DFT results

We ran HSE06 on Hg2 Mg3 S3 Te2 (R3m, #160) and found that its unit cell volume (hexagonal axes) is 832.5 Å³ and its number of formula units Z is 3.
We ran PBEsol on Mn2B2Ga (Cmmm) and found that its unit cell volume is 89.31 Å³, its number of atoms in the cell is 10 and its volume per atom is 8.931 Å³.
We ran LAK on CaSiN2 (I-42d) and found that its unit cell volume is 194.2 Å³ and its number of atoms in the cell is 16.
We ran r²SCAN on Nd6N3S4Cl (Pnma) and found that its unit cell volume (Z = 4) is 1261 Å³.
We ran PET-MAD-S 1.6 (machine-learned potential) on Hf2As2Se (P-3m1) and found that its unit cell volume (Z = 1) is 114.0 Å³ and its volume per atom is 22.81 Å³.
When AlSc4Zr (P4/mmm) is calculated with PBEsol, the unit cell volume (Z = 1) is 130.8 Å³.
When In1 Sb1 (P63/mmc, #194) is calculated with PBE, the unit cell volume (4 atoms) is 117.2 Å³.
We ran HSE06 on Ru2N (Pnnm) and found that its unit cell volume is 67.06 Å³ and its number of formula units Z is 2.